DFT results

[r2SCAN] PtV6Si in Pm-3: ΔE_hull = 18 meV per atom, crystal binding energy relative to isolated atoms = 5.28 eV/atom, DOS at EF = 1.41 per eV per atom, Sommerfeld constant without mass enhancement = 26.56 mJ/(mol K²), density = 8.28 g/cc, E_form (SOC) = -0.493 eV/atom
[r2SCAN] Al2Mg9La in I41/amd: ΔE_hull = 61 meV per atom, crystal binding energy relative to isolated atoms = 2.28 eV/atom, DOS at EF = 0.52 per eV per atom, Sommerfeld constant without mass enhancement = 14.8 mJ/(mol K²), density = 2.47 g/cc
[PBEsol+DMFT] V5Ru4Co in P4/mmm: electronic specific-heat coefficient γ = 70.59 mJ/(mol K²)
[r²SCAN+rVV10] amorphous 39ZrO2·35TiO2·26SiO2 (remark: a learned potential made the glass): lattice vibrational entropy at 300 K = 2.03 k_B per atom, zero-point energy = 80.2 meV per atom
[r2SCAN] Al5CuSe8 in P-42m: phonon entropy at 50 K = 53 J/(mol K), phonon entropy at 100 K = 154 J/(mol K), phonon entropy at 200 K = 322 J/(mol K), phonon entropy at 298 K = 442 J/(mol K), phonon entropy at 600 K = 673 J/(mol K), phonon entropy at 1000 K = 850 J/(mol K)
[PBEsol+DMFT] GaRu2Sc3 in P4/mmm: electronic specific-heat coefficient γ = 8.118 mJ/(mol K²)
[r2SCAN] Ir3VLa2P4 in P-4m2: ΔE_hull = 24 meV per atom, crystal binding energy relative to isolated atoms = 5.91 eV/atom, DOS at EF = 0.37 per eV per atom, Sommerfeld constant without mass enhancement = 8.6 mJ/(mol K²), density = 9.86 g/cc, E_form (SOC) = -1.153 eV/atom
[PBEsol+DMFT] Ir2NiSe4 in C2/m, -1.6% uniaxial strain parallel to [001]: electronic specific-heat coefficient γ = 18.207 mJ/(mol K²)
[PBEsol+DMFT] Mn4TiSc in P4/mmm: electronic specific-heat coefficient γ = 28.758 mJ/(mol K²)
[r2SCAN] PtPd2Rh in P4/mmm: ΔE_hull = 60 meV per atom, crystal binding energy relative to isolated atoms = 4.80 eV/atom, DOS at EF = 1.30 per eV per atom, Sommerfeld constant without mass enhancement = 12.24 mJ/(mol K²), density = 14.31 g/cc, E_form (SOC) = 0.031 eV/atom
[r2SCAN] ZnIrHf in Cmcm: ΔE_hull = 0.0 meV per atom, crystal binding energy relative to isolated atoms = 5.81 eV/atom, DOS at EF = 0.34 per eV per atom, Sommerfeld constant without mass enhancement = 2.37 mJ/(mol K²), density = 14.43 g/cc, E_form (SOC) = -0.825 eV/atom
[r2SCAN] MnPtZn4 in Cmmm: ΔE_hull = 45 meV per atom, crystal binding energy relative to isolated atoms = 2.77 eV/atom, DOS at EF = 0.28 per eV per atom, Sommerfeld constant without mass enhancement = 3.90 mJ/(mol K²), density = 9.97 g/cc, E_form (SOC) = -0.297 eV/atom
[r2SCAN] La2PtAu in P21/m: ΔE_hull = 0.0 meV per atom, crystal binding energy relative to isolated atoms = 5.33 eV/atom, DOS at EF = 0.76 per eV per atom, Sommerfeld constant without mass enhancement = 7.16 mJ/(mol K²), density = 10.48 g/cc, E_form (SOC) = -1.085 eV/atom
[r2SCAN] Pt15Mg4Y in P4/mmm: ΔE_hull = 9 meV per atom, crystal binding energy relative to isolated atoms = 5.51 eV/atom, DOS at EF = 0.91 per eV per atom, Sommerfeld constant without mass enhancement = 43.2 mJ/(mol K²), density = 16.59 g/cc, E_form (SOC) = -0.672 eV/atom
[r²SCAN, harmonic, at constant volume] InRh4Fe3 in Im-3m: harmonic phonon specific heat Cph at 298 K using the r2SCAN functional = 188.0 J/(mol K)
[PBEsol+DMFT] V2Cu in Fmmm, +0.8% biaxial strain in the (001) plane: electronic specific-heat coefficient γ = 7.812 mJ/(mol K²)
[PBEsol+DMFT] VZrTe4 in P-3m1, (2,2) superlattice: electronic specific-heat coefficient γ = 36.426 mJ/(mol K²)
[r2SCAN] Ti2Zr2Sc in P4/mbm: ΔE_hull = 92 meV per atom, crystal binding energy relative to isolated atoms = 4.87 eV/atom, DOS at EF = 1.20 per eV per atom, Sommerfeld constant without mass enhancement = 14.15 mJ/(mol K²), density = 5.03 g/cc
[PBEsol+DMFT] PtCuMoW in Pmmm: electronic specific-heat coefficient γ = 7.244 mJ/(mol K²)
[r²SCAN+rVV10] C12H12CdCl2N2O2 in P-1: phonon entropy at 50 K = 37 J/(mol K), phonon entropy at 100 K = 112 J/(mol K), phonon entropy at 200 K = 242 J/(mol K), phonon entropy at 298 K = 344 J/(mol K), phonon entropy at 600 K = 617 J/(mol K), phonon entropy at 1000 K = 899 J/(mol K)
[r2SCAN] AuPdNb6 in Cmmm: ΔE_hull = 87 meV per atom, crystal binding energy relative to isolated atoms = 5.84 eV/atom, DOS at EF = 0.89 per eV per atom, Sommerfeld constant without mass enhancement = 16.72 mJ/(mol K²), density = 10.26 g/cc, E_form (SOC) = -0.092 eV/atom
[r2SCAN] Al2Pt4PdY in I4/mmm: ΔE_hull = 0.0 meV per atom, crystal binding energy relative to isolated atoms = 5.90 eV/atom, DOS at EF = 0.20 per eV per atom, Sommerfeld constant without mass enhancement = 3.68 mJ/(mol K²), density = 13.55 g/cc, E_form (SOC) = -1.102 eV/atom
[r2SCAN] RuMg3Er2 in P4/mmm: ΔE_hull = 0.0 meV per atom, DOS at EF = 0.41 per eV per atom, Sommerfeld constant without mass enhancement = 5.82 mJ/(mol K²), density = 6.11 g/cc
[r2SCAN] Ga6Mg2La in Immm: ΔE_hull = 47 meV per atom, crystal binding energy relative to isolated atoms = 3.05 eV/atom, DOS at EF = 0.31 per eV per atom, Sommerfeld constant without mass enhancement = 6.66 mJ/(mol K²), density = 5.45 g/cc
[r²SCAN+rVV10] Hg2CdTe2S in Cmc21: phonon entropy at 50 K = 78.0 J/(mol K), phonon entropy at 100 K = 146.4 J/(mol K), phonon entropy at 200 K = 236.4 J/(mol K), phonon entropy at 298 K = 292.8 J/(mol K), phonon entropy at 600 K = 396.0 J/(mol K), phonon entropy at 1000 K = 471.6 J/(mol K)
[r2SCAN] AgMg3C4O12 in C2: Cv(50 K) = 38 J/(mol K), Cv(100 K) = 126 J/(mol K), Cv(200 K) = 242 J/(mol K), Cv(298 K) = 306 J/(mol K), Cv(600 K) = 410 J/(mol K), Cv(1000 K) = 460 J/(mol K)
[r2SCAN] Na2S2O6·2H2O in Pnma: phonon entropy at 50 K = 26 J/(mol K), phonon entropy at 100 K = 86 J/(mol K), phonon entropy at 200 K = 197 J/(mol K), phonon entropy at 298 K = 286 J/(mol K), phonon entropy at 600 K = 482 J/(mol K), phonon entropy at 1000 K = 651 J/(mol K)
[r²SCAN, harmonic] VMg2O4 in Cm: ω_upper/ω_lower of the lowest phonon gap (r2SCAN, 1 if none) = 1.3, r2SCAN-calculated energy of zero-point motion = 74.1 meV per atom, S_vib(298 K, r2SCAN) = 106.4 J/(mol K)
[PBEsol+DMFT] Ga5CoLa in P4/mmm: electronic specific-heat coefficient γ = 5.425 mJ/(mol K²)
[PBEsol+DMFT] V3B4 in Immm, -1.5% uniaxial strain parallel to [001]: electronic specific-heat coefficient γ = 7.847 mJ/(mol K²)
[r2SCAN] ZnCuAgF6 in P-31c: Cv(50 K) = 45.0 J/(mol K), Cv(100 K) = 103.5 J/(mol K), Cv(200 K) = 170.1 J/(mol K), Cv(298 K) = 196.2 J/(mol K), Cv(600 K) = 216.9 J/(mol K), Cv(1000 K) = 221.4 J/(mol K)
[r2SCAN] Sc2Ni3P4 in P-4m2: ΔE_hull = 11 meV per atom, crystal binding energy relative to isolated atoms = 4.99 eV/atom, DOS at EF = 0.31 per eV per atom, Sommerfeld constant without mass enhancement = 6.57 mJ/(mol K²), density = 5.18 g/cc